[r2SCAN+rVV10] Cs3HoTm2Se6 (C2/m): DOS effective mass md* of the conduction band = 1.1 m0, conduction-band effective DOS at 300 K = 2.9e+19 per cm³, energy offset of the second conduction band from the first = 0.53 eV, effective mass of holes = 0.75 m0, effective hole mass for density of states calculations = 1.5 m0, hole effective density of states (Nv) at 300 K = 4.5e+19 per cm³
[r2SCAN meta-GGA] InTaTeO5(TeO3) (Pca21): DOS effective mass md* of the conduction band = 0.86 m0, conduction-band effective DOS at 300 K = 2e+19 per cm³, energy offset of the second conduction band from the first = 0.14 eV, effective mass of holes = 2.2 m0, effective hole mass for density of states calculations = 2.9 m0, hole effective density of states (Nv) at 300 K = 1.2e+20 per cm³
[r2SCAN+rVV10] K2TlNpBr6 (P21/c): DOS effective mass md* of the conduction band = 15 m0, conduction-band effective DOS at 300 K = 1.5e+21 per cm³, energy of the next same-spin conduction band above the lowest conduction band = 0.00 eV, exchange splitting between the conduction band minima of the two spin channels = 0.76 eV, effective mass of holes = 18 m0, effective hole mass for density of states calculations = 7.5 m0
[r2SCAN+rVV10] SnS2 (I-42d): DOS effective mass md* of the conduction band = 0.33 m0, conduction-band effective DOS at 300 K = 4.7e+18 per cm³, energy offset of the second conduction band from the first = 1.01 eV, effective mass of holes = 1.3 m0, effective hole mass for density of states calculations = 1.6 m0, hole effective density of states (Nv) at 300 K = 5e+19 per cm³
[r2SCAN+U+rVV10] MgMn(OH)2Cl2 (P3m1): DOS effective mass md* of the conduction band = 0.41 m0, conduction-band effective DOS at 300 K = 6.6e+18 per cm³, energy of the next same-spin conduction band above the lowest conduction band = 0.75 eV, effective mass of holes = 9.4 m0, effective hole mass for density of states calculations = 8.7 m0, hole effective density of states (Nv) at 300 K = 6.4e+20 per cm³
[r2SCAN+rVV10] Tl3NbSe4 (I-43m): DOS effective mass md* of the conduction band = 5.3 m0, conduction-band effective DOS at 300 K = 3.1e+20 per cm³, energy offset of the second conduction band from the first = 0.08 eV, effective mass of holes = 0.72 m0, effective hole mass for density of states calculations = 2.8 m0, hole effective density of states (Nv) at 300 K = 1.2e+20 per cm³
[r2SCAN+rVV10] C3H10Cl5Hg2N (P-1): DOS effective mass md* of the conduction band = 0.86 m0, conduction-band effective DOS at 300 K = 2e+19 per cm³, energy offset of the second conduction band from the first = 0.50 eV, effective mass of holes = 6.1 m0, effective hole mass for density of states calculations = 6.7 m0, hole effective density of states (Nv) at 300 K = 4.4e+20 per cm³
[r2SCAN meta-GGA] Rb4CaU3O12 (Im-3m): DOS effective mass md* of the conduction band = 20 m0, conduction-band effective DOS at 300 K = 2.3e+21 per cm³, energy offset of the second conduction band from the first = 0.00 eV, effective mass of holes = 3.0 m0, effective hole mass for density of states calculations = 7.2 m0, hole effective density of states (Nv) at 300 K = 4.9e+20 per cm³
[r2SCAN meta-GGA] Ca3EuN2I2 (P3m1): DOS effective mass md* of the conduction band = 1.8 m0, conduction-band effective DOS at 300 K = 6e+19 per cm³, energy of the next same-spin conduction band above the lowest conduction band = 0.64 eV, exchange splitting between the conduction band minima of the two spin channels = 0.39 eV, effective hole mass for density of states calculations = 26 m0, hole effective density of states (Nv) at 300 K = 3.3e+21 per cm³
[r2SCAN+rVV10] Rb2AgAlSb2 (Ibam): DOS effective mass md* of the conduction band = 0.49 m0, conduction-band effective DOS at 300 K = 8.5e+18 per cm³, energy offset of the second conduction band from the first = 0.80 eV, effective mass of holes = 0.48 m0, effective hole mass for density of states calculations = 0.86 m0, hole effective density of states (Nv) at 300 K = 2e+19 per cm³
[r2SCAN+rVV10] ordered BaTe0.2Se0.8 (Immm): DOS effective mass md* of the conduction band = 0.98 m0, conduction-band effective DOS at 300 K = 2.4e+19 per cm³, energy offset of the second conduction band from the first = 0.06 eV, effective mass of holes = 0.83 m0, effective hole mass for density of states calculations = 1.4 m0, hole effective density of states (Nv) at 300 K = 4.3e+19 per cm³
[r2SCAN meta-GGA] LaY2TaO7 (Cmcm): DOS effective mass md* of the conduction band = 3.5 m0, conduction-band effective DOS at 300 K = 1.6e+20 per cm³, energy offset of the second conduction band from the first = 0.00 eV, effective mass of holes = 1.8 m0, effective hole mass for density of states calculations = 2.1 m0, hole effective density of states (Nv) at 300 K = 7.6e+19 per cm³
[r2SCAN+U] MgVF6 (C2): DOS effective mass md* of the conduction band = 15 m0, conduction-band effective DOS at 300 K = 1.4e+21 per cm³, energy of the next same-spin conduction band above the lowest conduction band = 0.01 eV, exchange splitting between the conduction band minima of the two spin channels = 0.75 eV, effective mass of holes = 9.6 m0, effective hole mass for density of states calculations = 6.3 m0
[r2SCAN+rVV10] C7H12ClO6P (P-1): DOS effective mass md* of the conduction band = 7.4 m0, conduction-band effective DOS at 300 K = 5e+20 per cm³, energy offset of the second conduction band from the first = 0.25 eV, effective mass of holes = 23 m0, effective hole mass for density of states calculations = 14 m0, hole effective density of states (Nv) at 300 K = 1.3e+21 per cm³
[r2SCAN meta-GGA] double perovskite Ba2ZnMoO6: DOS effective mass md* of the conduction band = 3.5 m0, conduction-band effective DOS at 300 K = 1.7e+20 per cm³, energy offset of the second conduction band from the first = 0.63 eV, effective mass of holes = 0.98 m0, effective hole mass for density of states calculations = 9.5 m0, hole effective density of states (Nv) at 300 K = 7.3e+20 per cm³
[r2SCAN+rVV10] Rb2AuHCl6 (I4/mmm): DOS effective mass md* of the conduction band = 4.2 m0, conduction-band effective DOS at 300 K = 2.2e+20 per cm³, energy offset of the second conduction band from the first = 4.11 eV, effective mass of holes = 1.0 m0, effective hole mass for density of states calculations = 6.1 m0, hole effective density of states (Nv) at 300 K = 3.7e+20 per cm³
[r2SCAN meta-GGA] Li2CaZnF6 (R3): DOS effective mass md* of the conduction band = 0.63 m0, conduction-band effective DOS at 300 K = 1.3e+19 per cm³, energy offset of the second conduction band from the first = 2.89 eV, effective mass of holes = 17 m0, effective hole mass for density of states calculations = 21 m0, hole effective density of states (Nv) at 300 K = 2.4e+21 per cm³
[r2SCAN+rVV10] Rb2NpPuSe4 (P2/m): DOS effective mass md* of the conduction band = 6.9 m0, conduction-band effective DOS at 300 K = 4.6e+20 per cm³, energy of the next same-spin conduction band above the lowest conduction band = 0.10 eV, exchange splitting between the conduction band minima of the two spin channels = 0.98 eV, effective mass of holes = 0.93 m0, effective hole mass for density of states calculations = 1.2 m0
[r2SCAN+U] Ti2V(PO4)3 (R-3c): DOS effective mass md* of the conduction band = 10 m0, conduction-band effective DOS at 300 K = 7.9e+20 per cm³, energy of the next same-spin conduction band above the lowest conduction band = 0.00 eV, exchange splitting between the conduction band minima of the two spin channels = 1.24 eV, effective mass of holes = 4.3 m0, effective hole mass for density of states calculations = 4.6 m0
[r2SCAN meta-GGA] Fr2RaP2O6 (R-3m): DOS effective mass md* of the conduction band = 0.48 m0, conduction-band effective DOS at 300 K = 8.4e+18 per cm³, energy offset of the second conduction band from the first = 1.28 eV, effective mass of holes = 1.8 m0, effective hole mass for density of states calculations = 3.4 m0, hole effective density of states (Nv) at 300 K = 1.6e+20 per cm³
[r2SCAN meta-GGA] SrInIO6 (P-31c): DOS effective mass md* of the conduction band = 0.49 m0, conduction-band effective DOS at 300 K = 8.7e+18 per cm³, energy offset of the second conduction band from the first = 0.70 eV, effective mass of holes = 7.7 m0, effective hole mass for density of states calculations = 11 m0, hole effective density of states (Nv) at 300 K = 8.6e+20 per cm³
[r2SCAN meta-GGA] KNaZnH4 (P21/m): DOS effective mass md* of the conduction band = 1.8 m0, conduction-band effective DOS at 300 K = 6e+19 per cm³, energy offset of the second conduction band from the first = 0.20 eV, effective mass of holes = 2.3 m0, effective hole mass for density of states calculations = 7.3 m0, hole effective density of states (Nv) at 300 K = 5e+20 per cm³
[r2SCAN+rVV10] C17H16Cl2N2 (P-1): DOS effective mass md* of the conduction band = 7.9 m0, conduction-band effective DOS at 300 K = 5.6e+20 per cm³, energy offset of the second conduction band from the first = 0.00 eV, effective mass of holes = 2.4 m0, effective hole mass for density of states calculations = 3.9 m0, hole effective density of states (Nv) at 300 K = 2e+20 per cm³
[r2SCAN meta-GGA] CaEu(OH)2I2 (Cm): DOS effective mass md* of the conduction band = 0.20 m0, conduction-band effective DOS at 300 K = 2.3e+18 per cm³, energy of the next same-spin conduction band above the lowest conduction band = 0.98 eV, exchange splitting between the conduction band minima of the two spin channels = 0.15 eV, effective hole mass for density of states calculations = 17 m0, hole effective density of states (Nv) at 300 K = 1.7e+21 per cm³
[r2SCAN meta-GGA] Gd2TiO5 (Pnma): DOS effective mass md* of the conduction band = 4.1 m0, conduction-band effective DOS at 300 K = 2.1e+20 per cm³, energy of the next same-spin conduction band above the lowest conduction band = 0.00 eV, exchange splitting between the conduction band minima of the two spin channels = 0.00 eV, effective mass of holes = 4.7 m0, effective hole mass for density of states calculations = 2.6 m0
[r2SCAN+U] Ca2NiMnO6 (P312): DOS effective mass md* of the conduction band = 6.6 m0, conduction-band effective DOS at 300 K = 4.3e+20 per cm³, energy of the next same-spin conduction band above the lowest conduction band = 0.05 eV, exchange splitting between the conduction band minima of the two spin channels = 0.06 eV, effective mass of holes = 4.4 m0, effective hole mass for density of states calculations = 3.1 m0
[r2SCAN meta-GGA] Mg2Sn3O8 (P63mc): DOS effective mass md* of the conduction band = 0.31 m0, conduction-band effective DOS at 300 K = 4.3e+18 per cm³, energy offset of the second conduction band from the first = 1.60 eV, effective mass of holes = 6.2 m0, effective hole mass for density of states calculations = 9.7 m0, hole effective density of states (Nv) at 300 K = 7.6e+20 per cm³
[r2SCAN+U] Ba2CuZnCr2F14 (C2/c): DOS effective mass md* of the conduction band = 18 m0, conduction-band effective DOS at 300 K = 1.9e+21 per cm³, energy of the next same-spin conduction band above the lowest conduction band = 0.00 eV, exchange splitting between the conduction band minima of the two spin channels = 2.94 eV, effective hole mass for density of states calculations = 12 m0, hole effective density of states (Nv) at 300 K = 1e+21 per cm³
[r2SCAN meta-GGA] Ag5AuF8 (I-4): DOS effective mass md* of the conduction band = 6.7 m0, conduction-band effective DOS at 300 K = 4.3e+20 per cm³, energy offset of the second conduction band from the first = 0.39 eV, effective mass of holes = 7.1 m0, effective hole mass for density of states calculations = 6.6 m0, hole effective density of states (Nv) at 300 K = 4.2e+20 per cm³
[r2SCAN+rVV10] Y6CoCl10 (P-1): DOS effective mass md* of the conduction band = 11 m0, conduction-band effective DOS at 300 K = 8.6e+20 per cm³, energy of the next same-spin conduction band above the lowest conduction band = 0.49 eV, effective mass of holes = 1.9 m0, effective hole mass for density of states calculations = 1.9 m0, hole effective density of states (Nv) at 300 K = 6.4e+19 per cm³
[r2SCAN+rVV10] K2Tl2SnBr6 (C2/m): DOS effective mass md* of the conduction band = 0.60 m0, conduction-band effective DOS at 300 K = 1.2e+19 per cm³, energy offset of the second conduction band from the first = 0.52 eV, effective mass of holes = 1.7 m0, effective hole mass for density of states calculations = 4.8 m0, hole effective density of states (Nv) at 300 K = 2.6e+20 per cm³
[r2SCAN+rVV10] C10H8N4I4 (P-1): DOS effective mass md* of the conduction band = 7.3 m0, conduction-band effective DOS at 300 K = 5e+20 per cm³, energy offset of the second conduction band from the first = 0.96 eV, effective mass of holes = 4.3 m0, effective hole mass for density of states calculations = 6.7 m0, hole effective density of states (Nv) at 300 K = 4.4e+20 per cm³